Simulation summary

[PET-OMAD-S (machine-learned potential)] P3S2TeY6 [No. 12]: volume of the unit cell = 538.8 Å³, number of formula units Z = 2
[PBE] chalcopyrite GaLiTe2: unit-cell volume (Z = 4) = 491.8 Å³
[PBE] Mg3In3Si2 [Pm]: conventional cell volume = 183.0 Å³, number of formula units Z = 1
[rVV10] Sn4Se7S [P3m1]: unit-cell volume = 319.2 Å³, number of atoms in the cell = 12, volume per atom = 26.60 Å³
[PET-OMat-S (machine-learned potential)] AgIrMoW [No. 25]: unit cell volume (Z = 1) = 62.45 Å³
[PET-OMat-S (machine-learned potential)] CoZr5 [No. 123]: unit-cell volume = 124.8 Å³, number of formula units Z = 1
[r²SCAN] CeCoFe [No. 74]: unit cell volume (Z = 4) = 191.3 Å³
[r²SCAN] O7Te2Tl2 [No. 1]: volume of the unit cell = 322.7 Å³, number of formula units Z = 2
[r2SCAN+SOC] Bi2CdPb [No. 122]: unit cell volume (Z = 4) = 647.3 Å³
[LDA] rhombohedral perovskite AlBiO3: unit cell volume (hexagonal axes, 30 atoms) = 318.2 Å³
[r²SCAN] BCoMg [No. 129]: unit-cell volume (Z = 2) = 69.27 Å³
[r²SCAN] CoPd2Rh2Sr [No. 65]: unit cell volume (12 atoms) = 209.8 Å³, volume per atom = 17.48 Å³
[rMS-RPBEl] O4SiZr [No. 119]: unit cell volume = 284.6 Å³, number of atoms in the cell = 12
[PBE+D3] LaPt [Cmcm]: unit cell volume (8 atoms) = 196.4 Å³, volume per atom = 24.55 Å³
[r²SCAN] Os2PtSc2Ta2 [No. 139]: volume of the unit cell = 235.1 Å³, number of atoms in the cell = 14, volume per atom = 16.79 Å³
[LDA] LaGeSi [P-3m1]: volume of the conventional unit cell (6 atoms) = 130.0 Å³, volume per atom = 21.67 Å³
[r2SCAN+D3(BJ)] stannite-type CuGaS4Zn2: unit cell volume = 300.4 Å³, number of atoms in the cell = 16
[PET-OMat-S (machine-learned potential)] C2Cd2Co3Ni3 [No. 99]: volume of the unit cell = 113.6 Å³, number of formula units Z = 1
[PBEsol] BrCdCsI2 [No. 123]: conventional cell volume = 191.3 Å³, number of formula units Z = 1
[r²SCAN] B2IrTi2 [No. 127]: volume of the conventional unit cell = 110.7 Å³, number of formula units Z = 2
[r2SCAN+rVV10] CoNi3 [No. 187]: unit cell volume = 41.88 Å³, number of atoms in the cell = 4
[PET-OMAD-S (machine-learned potential)] Al2O3 [No. 15]: conventional cell volume (20 atoms) = 234.4 Å³, volume per atom = 11.72 Å³
[HSE06] Ag5F8In [No. 12]: cell volume = 471.4 Å³, number of atoms in the cell = 28
[PBEsol] Rh2PtIn [I4/mmm]: unit cell volume = 121.8 Å³, number of atoms in the cell = 8, volume per atom = 15.23 Å³
[PBE] NaO3Ta [No. 161]: unit-cell volume (hexagonal axes, 30 atoms) = 366.4 Å³
[PET-MAD-S 1.6 (machine-learned potential)] ordered In0.625Al0.375N [No. 156]: cell volume V = 216.7 Å³, number of atoms in the cell = 16
[MACE-MPA-0 (machine-learned potential)] YGa3Al4N8 [Cm]: conventional cell volume = 381.1 Å³, number of atoms in the cell = 32, volume per atom = 11.91 Å³
[r²SCAN] LaNaTe2 [No. 113]: volume of the unit cell (Z = 2) = 288.0 Å³
[PBEsol] NiYZn4 [No. 187]: unit cell volume = 92.69 Å³, number of atoms in the cell = 6, volume per atom = 15.45 Å³
[PBEsol] NiAl6 [R-3m]: unit cell volume (hexagonal axes) = 316.0 Å³, number of atoms in the cell = 21
[SevenNet-l3i5 (machine-learned potential)] Ag2Au6Sn [No. 44]: conventional cell volume (18 atoms) = 337.9 Å³
[PBE] FeNi9PdPt [No. 99]: conventional cell volume = 141.7 Å³, number of atoms in the cell = 12